Simulation summary

[WC] rhombohedral Nb₂V₃Fe [R3̄m, #166]: density of electronic states g(E) within roughly 0.4 eV on either side of the Fermi level = 1.067 states/eV per atom
[BEEF-vdW] NiBi2O6 [P42/mnm], spins ferromagnetic: density of electronic states g(E) within roughly 0.4 eV on either side of the Fermi level = 0.357 states/eV per atom, spin polarization near the Fermi level = 5.96 %, highest spin moment of any atom = 1.404 Bohr magnetons
[r2SCAN+SOC] hexagonal Zr₃Nb₂Ge₃ [P6₃/mcm, #193], In_Ge, 1-in-12 replacement: density of electronic states g(E) within roughly 0.4 eV on either side of the Fermi level = 0.532 states/eV per atom
[hybrid DFT (HSE06)] tetragonal HfZrTaCu [I4/mmm, #139]: density of electronic states g(E) within roughly 0.4 eV on either side of the Fermi level = 0.687 states/eV per atom, Voigt–Reuss–Hill shear modulus = 46.31 GPa, VRH Young's modulus = 124.5 GPa, highest Gamma-point phonon wavenumber of the calculated cell = 189.5 cm-1, Poisson's ratio (Voigt–Reuss–Hill average) = 0.344, longitudinal wave velocity of the polycrystalline aggregate = 4.156 km/s
[WC] Ti3RuZn2 [P4/mmm]: density of electronic states g(E) within roughly 0.4 eV on either side of the Fermi level = 0.622 states/eV per atom